| compound | symmetry | theory | volume of the unit cell (Z = 4) [Å³] | volume per atom [Å³] |
|---|---|---|---|---|
| K2TiTeO6 | Fm-3m | PBEsol | 478.1 | 11.95 |